Simulation summary

With MACE-MPA-0 (machine-learned potential), we obtain for hexagonal VMo2CrN4 (P-6m2) an elastic tensor component C44 of 166.8 GPa, a νH of 0.293, an isotropic aggregate VP of 8.939 km/s, a polycrystalline shear wave velocity of 4.838 km/s and a Debye temperature from elastic constants of 764.5 K.
With r2SCAN+rVV10, we obtain for orthorhombic Y3InO (Ama2) a single-crystal elastic constant C44 of 32.5 GPa, a single-crystal elastic constant C55 of 47.2 GPa and a single-crystal elastic constant C66 of 30.7 GPa.
Calculations on monoclinic CrVTe4 (C2/m) with r2SCAN+rVV10 yield a Cr-site Vzz of -1.29 ×10²¹ V/m², an EFG asymmetry parameter η at the Cr site of 0.63, a magnitude of the Cr quadrupole coupling constant of 4.68 MHz, a highest nuclear quadrupole resonance frequency of chromium of 2.49 MHz, a V-site Vzz of 3.93 ×10²¹ V/m² and an EFG asymmetry parameter η at the V site of 0.79.
Calculations on CoCu2 (P-3m1) with EAM (force field) yield a Voigt–Reuss–Hill shear modulus of 55.75 GPa, an E_Hill of 146.8 GPa, an elastic tensor component C11 of 235.6 GPa, an elastic tensor component C12 of 97.32 GPa, an elastic tensor component C13 of 72.17 GPa and an elastic tensor component C33 of 244.9 GPa.
Calculations on hexagonal SrCuSn (P6_3/mmc) with PBEsol (remark: without LO-TO splitting) yield an ω_max(Γ) of 204 cm⁻¹.
With r2SCAN, we obtain for orthorhombic Rb2ZrSiO5 (Pnma) an E(VB) − E(VB−1) of 0.00 eV.
With r2SCAN, we obtain for tetragonal Cu4TiS4 (I-42m) (300 K) a cubic anharmonic force as a percentage of the harmonic force at classical thermal displacements of 20, a Γ_4ph as a percentage of Γ_total for heat-carrying phonons of 13 and an off-diagonal contribution to lattice thermal conductivity in percent of 4.
Calculations on Ba2Bi2O5 (P21/c) with HSE06 yield a cell volume per atom of 19.1 Å³/atom.
Calculations on F incorporated on the S sublattice (FS) in alpha-La2S3 (4c position, (x, y, z) = (0.01, 0.25, 0.39), growth chemical potentials minimizing the defect's E_form) with r2SCAN+rVV10 with HSE06 band edges yield an E_form at the VBM (q = +1) of -1.27 eV and an E_form at the VBM (q = 0) of 0.44 eV.
Calculations on the Cu vacancy (VCu) in monoclinic Cu2CdSiTeSe3 (Cm) with r2SCAN with HSE06 band edges yield an acceptor ionization energy (0/1-) of 0.06 eV and a (0/1-) defect level below the bottom of the conduction band of 1.32 eV.
Calculations on a random alloy of Ni0.625Ge0.375O (Fm-3m) with r2SCAN+U (remark: The cell didn't keep the structure that is given, since its atoms moved up to 1.1 Å from their sites and it was strained by 5%, so its values are those of a distorted form) yield an E_f of -1.04 eV/atom.
With r2SCAN+U, we obtain for Mo2O3 (R-3c) (at 600 K) a κ_lat (a axis) of 11 W m⁻¹ K⁻¹, a b-axis lattice thermal conductivity of 11 W m⁻¹ K⁻¹ and a lattice thermal conductivity along [001] of 18 W m⁻¹ K⁻¹.
With r2SCAN, we obtain for W2BeB (Amm2) an intraband plasma frequency of 6.06 eV, an RMS Fermi velocity of 6.30 ×10⁵ m/s, a ρ0λ product of 9.19 ×10⁻¹⁶ Ω m², a plasma frequency along the direction where it is lowest of 5.34 eV, a maximum plasma energy ħω_p of 6.66 eV and a ρλ product along the best axis of 7.69 ×10⁻¹⁶ Ω m².
Calculations on orthorhombic ZrNi6Zn6 (Immm) with r2SCAN yield a N(EF) of 0.48 per eV per atom.
Calculations on trigonal Ra3CdNb2O9 (P-3m1) with r2SCAN yield an electron mass m* in the basal (ab) plane of 1.3 m_0 and an electron mass parallel to the c-axis of 5.1 m_0.
Calculations on hexagonal La3NiPd2Sn3 (P-62m) with r2SCAN yield an average net Bader charge per La atom of 1.43 e, an average net Bader charge per Ni atom of -0.61 e, an average net Bader charge per Pd atom of -1.19 e and an average net Bader charge per Sn atom of -0.43 e.
Experiment gives TlCuSe2 (I-42d) a density of 7.11 g/cm³ (chalcopyrite, low-temperature form). Calculations on chalcopyrite TlCuSe2 with r2SCAN yield a modulus of rigidity (G) of 20.0 GPa, an elastic modulus of 53.4 GPa, a Poisson ratio of 0.34, a ρ_calc of 6.88 g cm⁻³, a B of 54.5 GPa and a universal anisotropy of 1.2.
Calculations on monoclinic Ba2SrY2Cu2PtO10 (C2/m) with r2SCAN yield a single-crystal elastic constant C46 of 3.7 GPa.
With HSE06, we obtain for the (101) face of orthorhombic BaLaCuS3 (Pnma) (S-terminated, with S beneath, from the bulk band edges) a surface electron affinity χ of 3.71 eV.
Calculations on tetragonal Zn2GeSiAs4 (I-4) with r2SCAN shifted to the HSE06 gap yield a theoretical offset of the absorption onset above the band gap of 0.22 eV, a photon energy at which the direct absorption coefficient reaches 10 μm⁻¹ of 2.38 eV, an optical absorption coefficient for vertical transitions at a wavelength of 589 nm of 4.2 per μm and a η_max of an ideal 0.5 μm thick solar cell (direct transitions only) of 25.2 %.
With r2SCAN, we obtain for Ag2HgSiSe4 (Pmn21) a cell volume per atom of 25.8 Å³/atom.
Calculations on orthorhombic La2Ti4Co3Ir (Amm2) with PET-OMat-S (machine-learned potential) yield a polycrystalline shear wave velocity of 1.838 km/s and a Debye temperature from elastic constants of 233.4 K.
With PBEsol on HSE06 bands + SOC, we obtain for holes in Ga7AlP8 (F-43m) (remark: The power factor isn't converged with the carriers' mesh of wavevectors) a drift mobility μd at room temperature of 230 cm² V⁻¹ s⁻¹, a weighted mobility μw at room temperature of 210 cm² V⁻¹ s⁻¹, a diffusivity D (T = 300 K) of 5.9 cm²/s, a momentum relaxation time at room temperature of 68 fs, a percentage of resistivity due to acoustic-phonon scattering, rounded to the nearest 5 percent of 25 and a 300 K effective mass for conductivity calculations of 0.52 m_0.
With HISS, we obtain for tetragonal KAuSe2 (P4/mbm) ((100)-plane biaxial strain: -1%) a theoretical electronic band gap of 2.11 eV.